r²SCAN shifted to the HSE06 gap run on Ca3C3Se [Cmmm] finished: photon energy hν at the 10 per micron onset of direct absorption = 2.49 eV, theoretical maximum power conversion efficiency of a 0.5 μm thick solar cell from direct absorption = 27.5 %
r²SCAN shifted to the HSE06 gap run on BaGd2O4 [Fd-3m] finished: photon energy hν at the 10 per micron onset of direct absorption = 5.46 eV, α at 589 nm (direct transitions only) = 0.00 per μm, theoretical maximum power conversion efficiency of a 0.5 μm thick solar cell from direct absorption = 0.0 %
r²SCAN shifted to the HSE06 gap run on K3Ir2O6 [R-3] finished: photon energy hν at the 10 per micron onset of direct absorption = 1.05 eV, theoretical maximum power conversion efficiency of a 0.5 μm thick solar cell from direct absorption = 30.2 %
r²SCAN shifted to the HSE06 gap run on Rb2NaTlF6 [Fm-3m] finished: photon energy hν at the 10 per micron onset of direct absorption = 6.54 eV, α at 589 nm (direct transitions only) = 0.00 per μm, theoretical maximum power conversion efficiency of a 0.5 μm thick solar cell from direct absorption = 0.0 %
r²SCAN+rVV10 shifted to the HSE06 gap run on orthorhombic FeAt2 [Ibam] finished: photon energy hν at the 10 per micron onset of direct absorption = 1.99 eV, theoretical maximum power conversion efficiency of a 0.5 μm thick solar cell from direct absorption = 24.9 %
r²SCAN+U shifted to the HSE06 gap run on cubic NiCaK2F6 [Fm-3m] finished: photon energy hν at the 10 per micron onset of direct absorption = 7.01 eV, α at 589 nm (direct transitions only) = 0.00 per μm, theoretical maximum power conversion efficiency of a 0.5 μm thick solar cell from direct absorption = 0.0 %
r²SCAN+rVV10 shifted to the HSE06 gap run on cubic GdKCs2At6 [Fm-3m] finished: photon energy hν at the 10 per micron onset of direct absorption = 4.66 eV, α at 589 nm (direct transitions only) = 0.00 per μm, theoretical maximum power conversion efficiency of a 0.5 μm thick solar cell from direct absorption = 0.5 %